DFT results

HfZrCN (space group Pmn21), (100) surface, 9.7 Å film by PBE -> vacuum work function 3.54 eV